Crystal	Space group	Functional	Result
barium nitride hydride	R-3m	DFT (r2SCAN)	cell volume V (hexagonal axes, 12 atoms) 288.1 Å³
Sn2Mg2GeO8	C2	DFT-PBEsol	cell volume V (26 atoms) 307.0 Å³; volume per atom 11.81 Å³
IrMgB	P6_222	DFT (r2SCAN)	unit-cell volume (Z = 6) 226.8 Å³
alpha-silicon nitride	-	PET-MAD-S 1.6 (machine-learned potential)	unit cell volume 292.2 Å³; number of formula units Z 4
nickel digermanide	I4/mcm	DFT (r2SCAN)	cell volume V (Z = 4) 171.8 Å³; volume per atom 14.32 Å³
CdZnFr2As2	P-6m2	DFT (r2SCAN)	cell volume 205.7 Å³; number of atoms in the cell 6
Ag5S3	P2_1/m	r²SCAN+rVV10	unit cell volume 311.2 Å³; number of atoms in the cell 16
LiAgN2O6	C2/c	DFT (r2SCAN)	unit cell volume 464.8 Å³; number of atoms in the cell 40
Na3VO4·3H2O	R3	DFT (r2SCAN)	unit cell volume (hexagonal axes) 475.3 Å³; number of atoms in the cell 51; volume per atom 9.320 Å³
Rb2PoBr6	Fm-3m	r²SCAN+rVV10	unit cell volume 1262 Å³; number of atoms in the cell 36
hexagonal lutetium oxide	-	hybrid DFT (HSE06)	unit cell volume (5 atoms) 63.97 Å³
Hf4C2N	C2/m	DFT (r2SCAN)	volume of the conventional unit cell 194.3 Å³; number of formula units Z 2
Bi3NiSm5	P6_3/mcm	DFT-PBEsol	conventional cell volume (18 atoms) 484.0 Å³; volume per atom 26.89 Å³
Nb7Cr	I4/mmm	HSE12s	unit cell volume (16 atoms) 272.4 Å³; volume per atom 17.03 Å³
Cu3AgRb4F12	I4/mmm	DFT (r2SCAN)	unit cell volume 582.8 Å³; number of atoms in the cell 40
2H-LiNbSe2	P63/mmc	hybrid DFT (HSE06)	unit-cell volume 142.8 Å³; number of atoms in the cell 8
In4Sb3As	P-43m	DFT-PBE	unit cell volume 275.0 Å³; number of formula units Z 1
IrThRb2O6	Fm-3m	hybrid DFT (HSE06)	unit-cell volume (Z = 4) 603.2 Å³
GaAuLaBa	F-43m	MS-PBEl	unit cell volume 471.0 Å³; number of formula units Z 4
AlB3N3P	Amm2	DFT (r2SCAN)	volume of the conventional unit cell 137.8 Å³; number of formula units Z 2
MoW	Fd-3m	EAM (force field)	cell volume V 253.9 Å³; number of atoms in the cell 16
VCu3SSe3	R3m	HSE12s	unit cell volume (hexagonal axes, 24 atoms) 540.4 Å³; volume per atom 22.51 Å³
Al3NbB8	P6/mmm	DFT-PBEsol	volume of the unit cell (Z = 1) 102.7 Å³
C16H17NO4SZn	P2_1	r²SCAN+rVV10	unit cell volume (Z = 2) 784.0 Å³